Calculated properties

Compound; Space group; Functional; Vibrational entropy S_vib at T = 50 K [J/(mol K)]; Vibrational entropy S_vib at T = 100 K [J/(mol K)]; Vibrational entropy S_vib at T = 200 K [J/(mol K)]; Vibrational entropy S_vib at T = 298 K [J/(mol K)]; Vibrational entropy S_vib at T = 600 K [J/(mol K)]; Vibrational entropy S_vib at T = 1000 K [J/(mol K)]; experiment
TlScSe2; R-3m; r2SCAN+rVV10; 32.0; 74.0; 132.8; 170.4; 238.8; 289.2; -
Ba3P14; P21/c; r2SCAN; 82; 192; 376; 513; 787; 1000; -
rhombohedral yttrium oxychloride (YOCl); -; r2SCAN+rVV10; 4.5; 18.6; 48.6; 72.6; 120.3; 157.8; -
HoNiBi; F-43m; r2SCAN; 15.0; 46.5; 91.2; 119.7; 171.0; 209.1; -
KSb4F13; I-4; r2SCAN; 79; 205; 409; 556; 846; 1071; -
HfGeTe; P4/nmm; r2SCAN+rVV10; 10.8; 38.4; 81.6; 109.5; 160.8; 198.9; -
BaGa2Ge2O8; P2_1/c; r2SCAN; 27; 86; 191; 278; 467; 623; -
hexagonal Cs2NaFeF6; -; r2SCAN+U; 42; 112; 230; 314; 478; 603; -
Sm3Cu3Sb4; I-43d; r2SCAN; 50; 154; 303; 398; 570; 696; -
MnV2O5; Cmcm; r2SCAN+U; 4.8; 26.4; 84.8; 138.4; 256.8; 353.6; -
cotunnite-type thorium disulfide (ThS2); -; r2SCAN; 12.0; 33.6; 71.1; 97.5; 147.6; 185.4; standard entropy 23 cal/(mol K) (298 K, slightly extrapolated from data at 53-279 K, low-temperature calorimetry)
Mg14ZnNiO16; Pmmm; r2SCAN+U; 6; 51; 250; 458; 931; 1322; -